{"formula": "CsRh(SeO4)2", "sg": "P-3", "xc": "r2SCAN meta-GGA", "EFG V_zz (Se) [×10²¹ V/m²]": -6.96, "selenium electric field gradient (EFG) asymmetry parameter": 0.00}
{"formula": "CaO₃Sr₂", "sg": "Fddd", "case": "free carriers (electrons)", "xc": "r2SCAN with spin–orbit coupling", "Seebeck coefficient at 900 K and a carrier concentration of 1e+18 cm⁻³ [μV/K]": -662, "Seebeck coefficient at 900 K and a carrier concentration of 1e+19 cm⁻³ [μV/K]": -464, "Seebeck coefficient at 900 K and a carrier concentration of 1e+20 cm⁻³ [μV/K]": -270, "Seebeck coefficient at 900 K and a carrier concentration of 1e+21 cm⁻³ [μV/K]": -98}
{"formula": "O₄PdSm₂", "sg": "Cmce", "xc": "r2SCAN meta-GGA", "energy separation ΔE to the next valence band [eV]": 0.00}
{"formula": "FeSi-type MnSi", "xc": "revPBE+D3", "net magnetic moment μ [μB per atom]": 0.5, "observed": "saturation moment per atom = 0.2 μB (magnetization measurement)"}
{"formula": "Co₃IrN", "sg": "Pm-3m", "xc": "DFT (PBEsol)", "crystallographic density D_x [g/cc]": 12.30, "mean distance to the closest neighbouring atom [Å]": 2.017, "lattice parameter a [Å]": 3.726, "mean bond length between the Co site and its 2 nearest neighbours [Å]": 1.863}
{"formula": "CaNiO₄Pt", "sg": "Imma", "xc": "r2SCAN+U", "shortest Pt–O bond length [Å]": 2.03, "shortest Ni–O bond length [Å]": 2.08, "shortest Ca–O bond length [Å]": 2.17}
{"formula": "CdZnSe2", "sg": "Cm", "case": "Se vacancy, site 2a at 0.93 0 0.32", "xc": "r2SCAN+rVV10 with HSE06 band edges", "remark": "further charges may be stable", "(+2/0) transition level above the valence band [eV]": 1.09, "(+2/0) transition level below the conduction band [eV]": 0.76}
{"formula": "YZr2As3", "sg": "Immm", "xc": "r2SCAN meta-GGA", "free-carrier plasma energy without interband screening [eV]": 4.86, "unscreened plasma energy (minimum over polarisation directions) [eV]": 4.35, "lowest bulk plasmon energy [eV]": 17.70, "total solar absorptance of an opaque surface [%]": 52, "daylight transmittance of a 10 nm film [%]": 43, "hyperbolic window width [eV]": 0.00}
{"formula": "CoFe₃", "sg": "Pmma", "xc": "r2SCAN meta-GGA", "μ_0M_s [T]": 2.49, "spin polarization at the Fermi level [%]": -23, "observed": "CoFe3 (phase not stated): saturation magnetisation = 2.504 T (298 K)"}
{"formula": "Cu₃La₄MoO₁₂", "sg": "P2₁/m", "xc": "r2SCAN+U", "n(La 5d) per atom summed over filled states": 1.1, "normalized first moment of the occupied La 5d projected density of states about the VBM [eV]": -2.62, "n(La 4f) per atom summed over filled states": 0.2, "normalized first moment of the occupied La 4f projected density of states about the VBM [eV]": -1.41, "n(Cu 3d) per atom summed over filled states": 9.2, "normalized first moment of the occupied Cu 3d projected density of states about the VBM [eV]": -3.30}
{"formula": "Y13N15", "sg": "Cmmm", "xc": "r2SCAN meta-GGA", "cell volume per atom [Å³ per atom]": 15}
{"formula": "CrGaS₃", "sg": "C2/c", "case": "at 300 kelvin", "xc": "r2SCAN meta-GGA", "frequency ω at which the normalized cumulative κ_L of 100 nm grains reaches 50% [cm⁻¹]": 62, "frequency ω at which the normalized cumulative κ_L of 100 nm grains reaches 90% [cm⁻¹]": 170}
{"formula": "Au₄Hf₂Pd₃", "sg": "C2/m", "case": "ε_[010] = +0.8%, uniaxial", "xc": "r2SCAN meta-GGA", "d_max from Pd to its first coordination shell [Å]": 2.985, "mean strain normal to the load axis [%]": -0.329}
{"formula": "BaSr3O4", "sg": "R-3", "xc": "HSE06 hybrid DFT", "calculated minimum vertical gap between the valence and conduction bands [eV]": 4.32}
{"formula": "Rh3P2", "sg": "P-4m2", "xc": "r2SCAN meta-GGA", "450 nm reflectance [%]": 53, "550 nm reflectance [%]": 50, "633 nm reflectance [%]": 48, "650 nm reflectance [%]": 48}
{"formula": "beta-Ga2O3", "sg": "C2/m", "case": "Ni on Ga's site, site 4i at 0.34 0 0.19", "xc": "r2SCAN with HSE06 band edges", "spectral width of the emission at T = 300 K (h⁺ capture, initial q = -1) [eV]": 0.60}